Computed values

- NiRhZnSn [F-43m]: DFT (r2SCAN) electronic DOS at the Fermi energy 0.60 per eV per atom
- Al2O3–SiO2–Y2O3 glass (32.1 mol% Al2O3, 50.7 mol% SiO2, 17.2 mol% Y2O3): a learned potential ρ_mass 3.255 g/cm3, number density n 76.615 atoms/nm³, ⟨CN_cation⟩ 4.729
- CdMg3Se2STe [Cm]: DFT (r2SCAN) (remark: doubtful) hole eff. mass (directional harmonic avg.) 0.585 m_e
- Zn2SnGeP4 [I-4], p-type conduction: r²SCAN + SOC S at carrier concentration 1e+18 cm⁻³ and T = 300 K 521 μV K⁻¹, S at carrier concentration 1e+19 cm⁻³ and T = 300 K 327 μV K⁻¹, S at carrier concentration 1e+20 cm⁻³ and T = 300 K 157 μV K⁻¹, S at carrier concentration 1e+21 cm⁻³ and T = 300 K 42 μV K⁻¹
- Tl4MnSc3Se8 [R-3m]: r²SCAN+rVV10 magnetic moment on the manganese atom 4.18 μ_B
- ZrSn3Se8 [P2/m], two-dimensional crystal, 1 layer: r²SCAN+D3(BJ) surface ionization potential (IP) 6.2 eV
- MnNbS4 [C2/m]: r²SCAN+rVV10 elastic tensor component C46 -13.4 GPa
- Ca8HfSn15O40 [Cm]: hybrid DFT (HSE06) net magnetization 0.0 Bohr magnetons per atom
- MnSnF6 [R-3], start: HSE06: spin-polarised G₀W₀@HSE06 height of the lowest empty d state above the conduction band bottom from one-shot GW on top of HSE06 4.21 eV
- SrBi2B4O10 [P-1]: DFT (r2SCAN) position of the strongest infrared absorption band 1296 cm^-1, intensity of the strongest IR band 2194 km/mol, total IR intensity 16597 km/mol, highest polar LO phonon frequency 1484 cm^-1
- Ba2In2Se5 [Pbca]: r²SCAN+rVV10 bulk modulus B 33 GPa
- Cu2HfTeSeS [C2/m]: DFT (r2SCAN) electron density-of-states effective mass 1.2 m_e, Nc at room temperature 3.2e+19 per cm³, spacing of the two lowest CBs 0.40 eV, effective hole mass 0.29 m_e, m*_DOS,h 0.57 m_e, effective density of states in the valence band at room temperature 1.1e+19 per cm³
- Ba2Ir2GaSn3 [Cm]: DFT (r2SCAN) hyperbolic bandwidth 0.00 eV, average interband ε₂ between 800 and 2500 nm 29
- RbLiAmO3 [Cmcm]: hybrid DFT (HSE06) computed energy gap 1.3 eV
- SrRu2O6 [P-31m], +1.5% biaxial strain in the (11-20) plane: PET-OMAD-S+D3(BJ) (machine-learned potential) volume 13 Å3/atom
- V4Cr2Al3C3 [C2/c]: DFT (r2SCAN) number of electrons in occupied 2p states per C atom 3.2, normalized first moment of the occupied C 2p projected density of states about EF -4.72 eV
- Al4GaP3Se3 [Pmm2]: optB88-vdW computed energy gap 1.1 eV
- orthorhombic calcium metagermanate perovskite, conduction-band electrons: r²SCAN + SOC S at carrier concentration 1e+18 cm⁻³ and T = 300 K -406 μV K⁻¹, S at carrier concentration 1e+19 cm⁻³ and T = 300 K -215 μV K⁻¹, S at carrier concentration 1e+20 cm⁻³ and T = 300 K -69 μV K⁻¹
- HfSiO4 [I41/amd], Al on Si's site next to P on Si's site: PBE0 (remark: Al_Si–P_Si(-2) has rearranged away from the named sites) (0/-2) level relative to the valence band maximum 6.36 eV
- Na2CaUCl8 [P2/m]: r²SCAN+U absolute value of the nuclear quadrupole coupling constant of calcium 4.62 MHz, max. NQR freq. (Ca) 0.978 MHz
- CaIrGa3 [Pm-3m]: DFT (r2SCAN) net magnetization 0.0 Bohr magnetons per atom
- Lu3O2F5 [Pnma]: DFT (r2SCAN) electron effective mass m* 0.52 m_e
- Mg2Ta2O7 [C2/m]: DFT (PBEsol) electron effective mass m* 1.72 m_e
- CuGePS [R3m], phosphorus on the sulfur site (PS), in the growth that favours it most: r²SCAN with HSE06 band edges defect formation energy E^f for a mid-gap Fermi level 0.84 eV
- CuGeF6 [P-1]: DFT (r2SCAN) bulk modulus B 37 GPa
- Mg3Rh4Si [I4/mmm]: DFT (r2SCAN) median phonon energy weighted by contribution to the resistivity at 77 K 16 meV
- NbRuPdPt [Pmmm]: DFT (r2SCAN) (ρλ)_max (worst transport axis) 15.4 ×10⁻¹⁶ Ω m²
- Sb2AsS2 [C2/m]: HSE06 with spin-orbit coupling computed energy gap 0.6 eV
- Ti2TcO6(20-3) [C2/m]: DFT (r2SCAN) surface energy per unit area 0.8 J m⁻²
- Si3C2 [Cm], +1.6% biaxial strain in the (001) plane, other dimensions held: DFT (PBEsol) softest optical mode frequency at q = 0 (negative if unstable) 154.1 cm^-1
- R-3m Ti5Al2C3(0001) on Pnma SnSe(100): r²SCAN+rVV10 with HSE06 band edges (remark: this method failed a lab check: a barrier's change between two metals on one substrate) n-SBH 0.384 eV, p-SBH 0.599 eV
- cubic ZrB12(110)/rock-salt MgO(100) stack: r²SCAN+rVV10 with HSE06 band edges (remark: this method failed a lab check: a barrier's change between two metals on one substrate) n-SBH 2.00 eV, p-SBH 4.69 eV